{"formula": "PbGeCSi", "sg": "R3m", "xc": "SCAN", "remark": "doubtful: it includes the strain energy of another functional's geometry", "enthalpy of formation [eV atom⁻¹]": 0.57}
{"formula": "orthorhombic In2LiO6Sb", "sg": "Pmn21, No. 31", "xc": "r2SCAN", "enthalpy of formation [eV atom⁻¹]": -1.86}
{"formula": "orthorhombic BaSn", "sg": "Cmcm, No. 63", "xc": "TPSS", "remark": "doubtful: it includes the strain energy of another functional's geometry", "enthalpy of formation [eV atom⁻¹]": -0.77}
{"formula": "tetragonal Al3CoNiRu", "sg": "P4mm, No. 99", "xc": "r2SCAN", "enthalpy of formation [eV atom⁻¹]": -0.66}
{"formula": "CsClO3", "sg": "R3m", "xc": "r²SCAN0", "enthalpy of formation [eV atom⁻¹]": -0.77, "experiment": "formation enthalpy = -395.8 kJ/mol (single crystal, 298 K)"}
{"formula": "Tl2MnCl5", "sg": "P4/mmm", "xc": "r²SCAN+U+rVV10", "enthalpy of formation [eV atom⁻¹]": -1.23}
{"formula": "tetragonal Bi2BrGdO4", "sg": "P4/mmm, No. 123", "xc": "HSE06", "enthalpy of formation [eV atom⁻¹]": -1.98}
{"formula": "tetragonal HfSnTe4", "sg": "I-4, No. 82", "xc": "PET-OMAD-S (machine-learned potential)", "enthalpy of formation [eV atom⁻¹]": -0.19}
{"formula": "orthorhombic BeNiSi", "sg": "Pnma, No. 62", "case": "spin-paired calculation", "xc": "PBE", "enthalpy of formation [eV atom⁻¹]": -0.31}
{"formula": "rhombohedral AlSbTeZn", "sg": "R3m, No. 160", "xc": "r2SCAN", "enthalpy of formation [eV atom⁻¹]": -0.41}
{"formula": "FeIr2Sn3", "sg": "Cmmm", "xc": "AM05", "enthalpy of formation [eV atom⁻¹]": -0.14}
{"formula": "orthorhombic LiO4Ti2", "sg": "Imm2, No. 44", "xc": "r2SCAN", "enthalpy of formation [eV atom⁻¹]": -3.06}